Computed values

DFT-r2SCAN gives Cs2Ce4Cu4S9 [C2/m] a Ce 5d partial density of states at the Fermi level per eV per Ce atom of 0.039, a Ce 4f partial density of states at the Fermi level per eV per Ce atom of 0.89, a Cu 3d partial density of states at the Fermi level per eV per Cu atom of 0.007 and a S 3p partial density of states at the Fermi level per eV per S atom of 0.003. r2SCAN+rVV10 gives CuScTe2 [R3m] (at 300 kelvin) a lattice thermal conductivity along the a axis within a single 100 nm grain of 3.3 W/(m·K), a κL along b in a single 100 nm grain of 3.3 W/(m·K) and a κL along c in a single 100 nm grain of 2.0 W/(m·K).